* brownmillerite C2A, (010) facet: the study of adsorption in HSE06 (starting from r²SCAN's structures) ΔE$_{ads}$(NH$_3$) at the HSE06 level -1.67 eV